Computed values

[DFT (r2SCAN)] MgPd2Te (P4/mmm): E_form = -0.50 eV atom⁻¹
[r2SCAN+rVV10] Sr2LaSe3 (P-3m1): E_form = -2.31 eV atom⁻¹
[DFT (PBEsol)] Rb3NiH6 (Fm-3m): E_form = -0.16 eV atom⁻¹
[hybrid DFT (HSE06)] Ti2Mo5 (R-3m) (remark: doubtful: it includes the strain energy of another functional's geometry): E_form = -0.10 eV atom⁻¹
[BLYP] SrMgSnSe4 (Fdd2): E_form = -1.16 eV atom⁻¹
[DFT (r2SCAN)] Cs3CuS2 (R-3c): E_form = -1.09 eV atom⁻¹
[DFT (r2SCAN)] PdRh2Se4 (Fd-3m): E_form = -0.47 eV atom⁻¹
[DFT (r2SCAN)] Sc0.233Y0.767Si (Cmcm), random alloy: E_form = -0.87 eV atom⁻¹
[PET-OMat-S+D3(BJ) (machine-learned potential)] FeTeCl7 (P1): E_form = -0.98 eV atom⁻¹
[vdW-DF-cx] Mg4GeS5 (I4) (remark: doubtful: it includes the strain energy of another functional's geometry): E_form = -1.35 eV atom⁻¹
[hybrid DFT (HSE06)] ZrPtPdZn (Imm2): E_form = -0.92 eV atom⁻¹
[OFR2] ordered Hf0.5Ti0.5Te2 (C2/m) (remark: doubtful: it includes the strain energy of another functional's geometry): E_form = -0.84 eV atom⁻¹
[hybrid DFT (HSE06)] CaAuZn2Pb (I4mm): E_form = -0.34 eV atom⁻¹
[DFT (r2SCAN)] Pt3Sn2Sb (Cmcm): E_form = -0.55 eV atom⁻¹
[rev-vdW-DF2] NbOBr2I (C2): E_form = -1.58 eV atom⁻¹
[DFT (r2SCAN)] cubic SrVO3 (Pm-3m): E_form = -3.04 eV atom⁻¹